Computed values

When a random alloy of ZnGeAs1.25P0.75 (I-42d, No. 122) is calculated with r²SCAN, the mixing energy is 5.4 meV/atom, the interaction parameter is 0.046 eV per shared site, the density is 4.92 g/cm³ and the volume above Vegard's law is -0.1 %.
We ran r²SCAN on Sc2SbTe (P4/mmm) (remark: without LO-TO splitting) and found that its top optical phonon is 213 cm⁻¹.
We ran r²SCAN on Co3NiMn4 (Im-3m, No. 229) and found that its net moment is 2.1 μB per atom.
When a self-trapped electron in NaBa3TaO6 (R-3c) is calculated with r²SCAN, the trapping energy is 0.02 eV, the level below conduction band is 0.93 eV and the distortion energy is 0.91 eV.
When BiInS2 (R3m) is calculated with r2SCAN+rVV10, the isochoric specific heat at 298 K is 0.248 J/(g K).
When Li2VBr4 (Cmmm, No. 65) is calculated with r2SCAN+U, the energy above hull is 3 meV/atom and the density is 3.89 g/cm³.
We ran r²SCAN on Li2MgNpSe4 (P2/m, No. 10) and found that its volume is 22 Å³ per atom.
When FeSbSe (P21/c, No. 14) is calculated with r²SCAN, the rms displacement along one axis at 298 K (Fe) is 0.057 Å, the rms displacement along one axis at 298 K (Sb) is 0.063 Å and the rms displacement along one axis at 298 K (Se) is 0.061 Å.
When K3La2PuS6 (C2/m, No. 12) is calculated with r2SCAN+rVV10, the mean Bader charge (K) is 0.81 e, the mean Bader charge (La) is 1.91 e, the mean Bader charge (Pu) is 1.84 e and the mean Bader charge (S) is -1.35 e.
When a sheet of ThOHCl (R-3m, No. 166) (3-layer slab) is calculated with rVV10, the cleavage energy is 0.3 J/m².
When LuCuW2O8 (P2/c) is calculated with r²SCAN, the electron Frohlich coupling is 3.39, the electron polaron binding is 169 meV, the electron polaron mass is 7.9 m_e, the hole Frohlich coupling is 3.10, the hole polaron binding is 153 meV and the hole polaron mass is 5.3 m_e.
We ran r2SCAN+rVV10 with HSE06 band edges on R-3 CaPdF6(01-12) on Cmcm Ta3N5(001), fit 2 and found that its valence offset (film less substrate) is -3.33 eV and its conduction offset (film less substrate) is -1.13 eV.